Computed values

Calculations on ordered TiNiSn$_{0.25}$Ge$_{0.25}$Si$_{0.5}$ (Pm) with PBE yield a cell volume V of 172.5 Å³ and a number of atoms in the cell of 12.

Calculations on AlSc$_3$O$_6$ (R3) with PBE yield a cell volume V (hexagonal axes) of 331.0 Å³ and a number of atoms in the cell of 30.

With PBEsol, we obtain for Si$_4$GeCSn$_2$ (Cm) a cell volume V (16 atoms) of 330.4 Å³ and a volume per atom of 20.65 Å³.

Calculations on pyrite-type NiS$_2$ (Pa$\bar{3}$) with rVV10 yield a cell volume V of 186.4 Å³ and a number of formula units Z of 4.